Simulation summary

1. RbZn₂AlAs₃ (P4₂/mmc): r2SCAN+rVV10 unit-cell volume (14 atoms) 335.9 Å³
2. LiO (C2/m): HSE06 conventional cell volume (8 atoms) 70.44 Å³
3. In₄Al₂PN₅ (P3m1): r2SCAN+rVV10 volume of the conventional unit cell (Z = 1) 180.8 Å³, volume per atom 15.07 Å³
4. Be₂Si (Fm3̄m): r2SCAN conventional cell volume 147.6 Å³, number of formula units Z 4
5. BaBiO3 (Pm-3m): vdW-DF2 unit-cell volume (Z = 1) 93.72 Å³, volume per atom 18.74 Å³
6. V4GeC2S (P-6m2): r2SCAN volume of the unit cell (8 atoms) 91.76 Å³
7. SnCSi (Imm2): r2SCAN+SOC volume of the unit cell (12 atoms) 205.6 Å³
8. rutile MgF2 (P42/mnm): vdW-DF2 unit-cell volume 68.76 Å³, number of formula units Z 2
9. ordered W₀.₅Mo₀.₅O₃ (Imma): PBEsol volume of the conventional unit cell (32 atoms) 445.5 Å³, volume per atom 13.92 Å³
10. LiIrO3 (R3c): r2SCAN volume of the unit cell (hexagonal axes) 288.0 Å³, number of atoms in the cell 30
11. ottemannite Sn2S3 (Pnma): vdW-DF2 unit cell volume (Z = 4) 545.8 Å³
12. RePd₆Au₂ (C2/m): MACE-MPA-0 (machine-learned potential) cell volume V 284.4 Å³, number of atoms in the cell 18
13. Cu₅HgSbO₆ (P3̄1c): SevenNet-0 (machine-learned potential) cell volume V (26 atoms) 327.8 Å³
14. Ca₂HgZnSe₄ (R3m): r2SCAN unit cell volume (hexagonal axes) 728.1 Å³, number of formula units Z 3
15. Heusler Pd2HfAl (Fm-3m): MS2 conventional cell volume (Z = 4) 256.5 Å³
16. PdSeTe (Pca2₁): PET-OMAD-S (machine-learned potential) unit-cell volume 257.7 Å³, number of atoms in the cell 12
17. LiHCO3 (P-1): r2SCAN+rVV10 unit-cell volume 113.9 Å³, number of formula units Z 2
18. ZrTiWSi2 (Cmmm): HSE06 unit cell volume (Z = 4) 315.2 Å³, volume per atom 15.76 Å³
19. ZrMoSi (Fmmm): PET-MAD-S 1.6 (machine-learned potential) unit-cell volume 410.7 Å³, number of atoms in the cell 24
20. Zn₈Ge₈Sb₁₅S (C2): HSEsol unit cell volume (64 atoms) 1752 Å³
21. Mg₃Zn₅O₈ (P3m1): rigid-ion Morse (force field) unit cell volume 188.6 Å³, number of formula units Z 1
22. PtCoOSe (R3m): CHGNet 0.3.0 (machine-learned potential) volume of the conventional unit cell (hexagonal axes, 12 atoms) 177.3 Å³
23. CaTi4Ge3O12 (R-3): r2SCAN volume of the unit cell (hexagonal axes) 1571 Å³, number of formula units Z 6
24. ScWB₂ (Amm2): r2SCAN+D3(BJ) unit-cell volume 89.48 Å³, number of formula units Z 2, volume per atom 11.18 Å³
25. NiS (P4/nmm): r2SCAN+rVV10 cell volume V (Z = 2) 64.60 Å³
26. MoCoAl₁₀ (R3̄): EAM (force field) (remark: doubtful: it relaxed to a cell whose proportions differ from the given one's by over 8%) unit cell volume (hexagonal axes, 36 atoms) 588.2 Å³
27. SrAsH (R3m): PBEsol+D3(BJ) volume of the unit cell (hexagonal axes, Z = 3) 183.4 Å³
28. LiSm₂Ir₂ (Immm): r2SCAN volume of the unit cell 206.9 Å³, number of formula units Z 2, volume per atom 20.69 Å³
29. AlB2-type ZrB₂ (P6/mmm): HSE06 volume of the conventional unit cell (Z = 1) 30.46 Å³
30. Sr₂HfSnO₆ (I4/m): MACE-MPA-0 (machine-learned potential) volume of the unit cell (Z = 2) 275.4 Å³
31. In₂GaAlAsN₃ (Pm): LDA volume of the conventional unit cell 122.4 Å³, number of atoms in the cell 8, volume per atom 15.30 Å³
32. SnGeCSi₂ (Cm): PBEsol volume of the unit cell 363.6 Å³, number of formula units Z 4